Computed values

HSE06 with spin–orbit coupling gives a GaAs/GaAs1−xPx (x = 0.875) heterostructure on AlP(110) a conduction-band offset (second layer minus the first layer) of 0.244 eV, a valence-band offset (first layer minus the second layer) of 0.666 eV, a theoretical band gap E_g of the first layer of 1.24 eV and a theoretical band gap E_g of the second layer of 2.15 eV.
r²SCAN+rVV10 gives Mo3WTe4Se4 (No. 6) (remark: doubtful: it includes the strain energy of another functional's geometry) a formation enthalpy of -0.5 eV atom⁻¹.
r²SCAN+U+rVV10 predicts that NH4NiPO4·6H2O (Pmn21) has a slope of ln(magnetic moment) vs. ln(volume) of -0.02 and a bulk modulus of elasticity of 54.8 GPa.
r2SCAN gives Ba3YIn2O6 (No. 164) a real relative permittivity (n² − k²) at 633 nm of 4.4 and an imaginary part of the dielectric function at 633 nm of 0.90.
SOGGA gives V3Ta2Al (P4/mmm) an electronic DOS in a window of about ±0.2 eV centered on the Fermi energy of 1.003 states/eV per atom.
r2SCAN predicts that Zr2TaB2 (P4/mbm) (no spin) has a crystallographic density D_x of 8.93 g/cm3, a cohesive energy of 6.86 eV atom⁻¹ and a density of states at the Fermi energy of 0.743 per eV per atom.
r2SCAN predicts that Li4CuTiSi2O9 (No. 99) has a maximum on-site magnetic moment of 0.66 μB, a magnetization of 0.00 T and a ferromagnetic stabilization energy relative to the lowest competing magnetic order of -32.2 meV per magnetic atom.
r2SCAN gives La3Rh3Zn (No. 63) a La 5d partial density of states at the Fermi level per eV per La atom of 0.75, a La 4f partial density of states at the Fermi level per eV per La atom of 0.057, a Rh 4d partial density of states at the Fermi level per eV per Rh atom of 0.34 and a Zn 3d partial density of states at the Fermi level per eV per Zn atom of 0.013.
r2SCAN predicts that Y2O2(CO3) (C2/c) has an electronic band gap at the r2SCAN level without SOC of 5.03 eV.
r2SCAN predicts that Sr3In2O5F2 (No. 139) has a distance between the nearest indium and oxygen atoms of 2.08 Å, a distance between the nearest strontium and fluorine atoms of 2.44 Å and a distance between the nearest strontium and oxygen atoms of 2.53 Å.
HSE06 predicts that HfVIrAl (No. 216) has a theoretical min. direct gap of 1.89 eV and a bandgap calculated with spin–orbit coupling (SOC) of 1.41 eV.
r2SCAN predicts that Ca2GaSnN (No. 11) has a mean Bader effective charge Q_B of Ca of 1.44 e, a mean Bader effective charge Q_B of Ga of 0.13 e, a mean Bader effective charge Q_B of Sn of -1.18 e and a mean Bader effective charge Q_B of N of -1.83 e.
HSE06 gives KNaBeBr4 (No. 11) a theoretical band gap of 5.6 eV.
r²SCAN+U shifted to the HSE06 gap gives Y2TiVO6 (No. 14) a refractive index extrapolated to infinite wavelength of 2.40, an electronic part of the relative permittivity (ε_el) of 5.75, an optical constant n at 589 nm of 3.37, a Δn(λ → ∞) of 0.159, a Δn(589 nm) of 0.427 and a threshold energy for direct absorption of 1 per micrometer of 1.77 eV.
r2SCAN predicts that YSc2NiCu2Al3 (No. 38) has a V_zz at the Y nucleus of 1.03 ×10²¹ V/m², an Y-site field-gradient asymmetry parameter of 0.21, a V_zz at the Sc nucleus of -0.96 ×10²¹ V/m², a Sc-site field-gradient asymmetry parameter of 0.87, an unsigned quadrupole coupling constant (QCC) of Sc of 5.12 MHz and a highest ν_NQR(Sc) of 1.01 MHz.
r2SCAN gives K3LaBi2O6 (No. 164) a VB1–VB2 splitting of 0.02 eV.